Computed values

GGA-PBEsol gives WRu (P4/mmm) a cell volume of 29.08 Å³ and a number of formula units Z of 1. GGA-PBEsol gives B3 BeSe a unit-cell volume (Z = 4) of 135.4 Å³. r²SCAN gives FeCr2Se4 (C2/m) a unit-cell volume (14 atoms) of 276.7 Å³. HSEsol gives NaAgSnTe2 (P4/nmm) a unit-cell volume of 275.1 Å³, a number of formula units Z of 2 and a volume per atom of 27.51 Å³. r²SCAN predicts that sulvanite-type Cu3TaTe4 has a cell volume V (Z = 1) of 211.8 Å³. PET-OMAD-S (machine-learned potential) predicts that Mo2WO9 (Cmmm) has a unit cell volume of 359.2 Å³ and a number of formula units Z of 2. SCAN+rVV10 predicts that CTe2 (Pa-3) has a conventional cell volume of 419.5 Å³, a number of formula units Z of 4 and a volume per atom of 34.96 Å³. r²SCAN+D3(BJ) predicts that Sr2CdI6 (P-31m) has a unit cell volume (Z = 1) of 386.2 Å³.